Computed values

Formula; Symmetry; Functional; Result
GaPtMn₂; #123; r2SCAN meta-GGA; "modulus of the gallium nuclear quadrupole coupling e²Qq/h 12.2 MHz; highest pure quadrupole resonance frequency of gallium 6.10 MHz"
TiMg₃₀CuO₃₂; #123; r2SCAN+U; "modulus of the titanium nuclear quadrupole coupling e²Qq/h 8.04 MHz; highest pure quadrupole resonance frequency of titanium 1.72 MHz"
AuICl₂; #62; r2SCAN+rVV10; "modulus of the chlorine nuclear quadrupole coupling e²Qq/h 54.1 MHz; highest pure quadrupole resonance frequency of chlorine 27.3 MHz"
NiCuAl; P63/mmc; r2SCAN meta-GGA; "modulus of the copper nuclear quadrupole coupling e²Qq/h 12.3 MHz; highest pure quadrupole resonance frequency of copper 6.15 MHz; aluminum electric field gradient (Vzz) 1.22 ×10²¹ V/m²; η of the EFG at Al 0.00; modulus of the aluminum nuclear quadrupole coupling e²Qq/h 4.34 MHz; highest pure quadrupole resonance frequency of aluminum 1.30 MHz"
ScZr2Ga6; P6/mmm; r2SCAN meta-GGA; "modulus of the zirconium nuclear quadrupole coupling e²Qq/h 7.32 MHz; highest pure quadrupole resonance frequency of zirconium 2.19 MHz; gallium electric field gradient (Vzz) 0.59 ×10²¹ V/m²; η of the EFG at Ga 0.22; modulus of the gallium nuclear quadrupole coupling e²Qq/h 2.46 MHz; highest pure quadrupole resonance frequency of gallium 1.24 MHz"
ScPd3Ga; Cmcm; r2SCAN meta-GGA; "modulus of the gallium nuclear quadrupole coupling e²Qq/h 8.46 MHz; highest pure quadrupole resonance frequency of gallium 4.30 MHz"
Ni₂La₂Ge; #71; r2SCAN meta-GGA; "modulus of the nickel nuclear quadrupole coupling e²Qq/h 29.1 MHz; highest pure quadrupole resonance frequency of nickel 14.6 MHz; germanium electric field gradient (Vzz) -4.43 ×10²¹ V/m²; η of the EFG at Ge 0.31; modulus of the germanium nuclear quadrupole coupling e²Qq/h 21.0 MHz; highest pure quadrupole resonance frequency of germanium 3.47 MHz"
ScLa₂Na₃Te₆; #12; r2SCAN+rVV10; "modulus of the scandium nuclear quadrupole coupling e²Qq/h 2.55 MHz; highest pure quadrupole resonance frequency of scandium 0.536 MHz"
MnSeO4·H2O; C2/c; r2SCAN+U; "modulus of the hydrogen nuclear quadrupole coupling e²Qq/h 0.219 MHz; highest pure quadrupole resonance frequency of hydrogen 0.169 MHz; selenium electric field gradient (Vzz) -1.91 ×10²¹ V/m²; η of the EFG at Se 0.77"
NbTaNa₂Se₄; #187; r2SCAN meta-GGA; "modulus of the tantalum nuclear quadrupole coupling e²Qq/h 716 MHz; highest pure quadrupole resonance frequency of tantalum 153 MHz; niobium electric field gradient (Vzz) -3.90 ×10²¹ V/m²; η of the EFG at Nb 0.00; modulus of the niobium nuclear quadrupole coupling e²Qq/h 30.2 MHz; highest pure quadrupole resonance frequency of niobium 5.03 MHz"
GaPd₅La₂; #107; r2SCAN meta-GGA; "modulus of the gallium nuclear quadrupole coupling e²Qq/h 49.1 MHz; highest pure quadrupole resonance frequency of gallium 24.6 MHz"
RuKRbCl₆; #149; r2SCAN+rVV10; "modulus of the potassium nuclear quadrupole coupling e²Qq/h 2.45 MHz; highest pure quadrupole resonance frequency of potassium 1.22 MHz; ruthenium electric field gradient (Vzz) 21.6 ×10²¹ V/m²; η of the EFG at Ru 0.01; modulus of the ruthenium nuclear quadrupole coupling e²Qq/h 240 MHz; highest pure quadrupole resonance frequency of ruthenium 72.0 MHz"
HgBiNaCl₆; #163; r2SCAN+rVV10; "modulus of the bismuth nuclear quadrupole coupling e²Qq/h 37.7 MHz; highest pure quadrupole resonance frequency of bismuth 6.29 MHz; chlorine electric field gradient (Vzz) -10.5 ×10²¹ V/m²; η of the EFG at Cl 0.24; modulus of the chlorine nuclear quadrupole coupling e²Qq/h 20.7 MHz; highest pure quadrupole resonance frequency of chlorine 10.5 MHz"
Cu₂Mg₂CaSi₂; #166; r2SCAN meta-GGA; "modulus of the magnesium nuclear quadrupole coupling e²Qq/h 2.76 MHz; highest pure quadrupole resonance frequency of magnesium 0.829 MHz; copper electric field gradient (Vzz) 5.81 ×10²¹ V/m²; η of the EFG at Cu 0.00; modulus of the copper nuclear quadrupole coupling e²Qq/h 30.9 MHz; highest pure quadrupole resonance frequency of copper 15.4 MHz"
TiFeLaCaO₆; #7; r2SCAN+U; "modulus of the lanthanum nuclear quadrupole coupling e²Qq/h 53.0 MHz; highest pure quadrupole resonance frequency of lanthanum 11.0 MHz; iron electric field gradient (Vzz) 0.45 ×10²¹ V/m²; η of the EFG at Fe 0.90; titanium electric field gradient (Vzz) 0.49 ×10²¹ V/m²; η of the EFG at Ti 0.85"
Pt₃ScCa₂Ge₄; #115; r2SCAN meta-GGA; "modulus of the scandium nuclear quadrupole coupling e²Qq/h 4.85 MHz; highest pure quadrupole resonance frequency of scandium 1.04 MHz"
LaGeS3; Pna21; r2SCAN meta-GGA; "modulus of the germanium nuclear quadrupole coupling e²Qq/h 22.6 MHz; highest pure quadrupole resonance frequency of germanium 3.52 MHz"
GaInLa₂O₆; #14; r2SCAN meta-GGA; "modulus of the indium nuclear quadrupole coupling e²Qq/h 23.8 MHz; highest pure quadrupole resonance frequency of indium 3.66 MHz; gallium electric field gradient (Vzz) -0.93 ×10²¹ V/m²; η of the EFG at Ga 0.45; modulus of the gallium nuclear quadrupole coupling e²Qq/h 3.84 MHz; highest pure quadrupole resonance frequency of gallium 1.98 MHz"
Rh₂SrBaN₂; #115; r2SCAN meta-GGA; "modulus of the nitrogen nuclear quadrupole coupling e²Qq/h 2.40 MHz; highest pure quadrupole resonance frequency of nitrogen 1.81 MHz"
SnLaCa₂N; #123; r2SCAN meta-GGA; "modulus of the nitrogen nuclear quadrupole coupling e²Qq/h 1.21 MHz; highest pure quadrupole resonance frequency of nitrogen 0.906 MHz"
Ba4Cu6F19; I23; r2SCAN+U; "modulus of the copper nuclear quadrupole coupling e²Qq/h 115 MHz; highest pure quadrupole resonance frequency of copper 58.2 MHz"
La2Pd6GaB; Pmmn; r2SCAN meta-GGA; "modulus of the gallium nuclear quadrupole coupling e²Qq/h 36.9 MHz; highest pure quadrupole resonance frequency of gallium 18.5 MHz; boron electric field gradient (Vzz) -0.13 ×10²¹ V/m²; η of the EFG at B 0.63; modulus of the boron nuclear quadrupole coupling e²Qq/h 0.126 MHz; highest pure quadrupole resonance frequency of boron 0.067 MHz"
CuSrSF; #129; r2SCAN meta-GGA; "modulus of the copper nuclear quadrupole coupling e²Qq/h 2.43 MHz; highest pure quadrupole resonance frequency of copper 1.22 MHz; sulfur electric field gradient (Vzz) -0.45 ×10²¹ V/m²; η of the EFG at S 0.00; modulus of the sulfur nuclear quadrupole coupling e²Qq/h 0.748 MHz; highest pure quadrupole resonance frequency of sulfur 0.374 MHz"
Ca4MgAl2; R-3m; r2SCAN meta-GGA; "modulus of the aluminum nuclear quadrupole coupling e²Qq/h 1.01 MHz; highest pure quadrupole resonance frequency of aluminum 0.304 MHz"
InBS₂; #166; r2SCAN meta-GGA; "modulus of the boron nuclear quadrupole coupling e²Qq/h 0.504 MHz; highest pure quadrupole resonance frequency of boron 0.263 MHz"
NaKGe₂Br₆; #15; r2SCAN+rVV10; "modulus of the sodium nuclear quadrupole coupling e²Qq/h 1.92 MHz; highest pure quadrupole resonance frequency of sodium 1.02 MHz; germanium electric field gradient (Vzz) -6.83 ×10²¹ V/m²; η of the EFG at Ge 0.26; modulus of the germanium nuclear quadrupole coupling e²Qq/h 32.4 MHz; highest pure quadrupole resonance frequency of germanium 5.37 MHz"
Ca2AsI; R-3m; r2SCAN+rVV10; "modulus of the arsenic nuclear quadrupole coupling e²Qq/h 23.7 MHz; highest pure quadrupole resonance frequency of arsenic 11.8 MHz; iodine electric field gradient (Vzz) 2.07 ×10²¹ V/m²; η of the EFG at I 0.00; modulus of the iodine nuclear quadrupole coupling e²Qq/h 34.4 MHz; highest pure quadrupole resonance frequency of iodine 10.3 MHz"
AlCuSr₂; #38; r2SCAN meta-GGA; "modulus of the aluminum nuclear quadrupole coupling e²Qq/h 3.65 MHz; highest pure quadrupole resonance frequency of aluminum 0.986 MHz"
TiAt2Br; Amm2; r2SCAN+rVV10; "modulus of the bromine nuclear quadrupole coupling e²Qq/h 83.5 MHz; highest pure quadrupole resonance frequency of bromine 45.8 MHz"
Nb₃TiZr; #63; r2SCAN meta-GGA; "modulus of the titanium nuclear quadrupole coupling e²Qq/h 1.22 MHz; highest pure quadrupole resonance frequency of titanium 0.253 MHz"
PaSc3Ru3; R3m; r2SCAN meta-GGA; "modulus of the ruthenium nuclear quadrupole coupling e²Qq/h 161 MHz; highest pure quadrupole resonance frequency of ruthenium 47.9 MHz"
MgCu4P3; P4/mmm; r2SCAN meta-GGA; "modulus of the copper nuclear quadrupole coupling e²Qq/h 6.67 MHz; highest pure quadrupole resonance frequency of copper 3.80 MHz"